Computed values

Within r²SCAN, a small hole polaron in orthorhombic CoAsS (cobalt arsenide sulfide) in Pmn2₁ (remark: no self-trapped carrier was found) is found to have an energy gain of the trapped state over the delocalized state of 0.00 eV.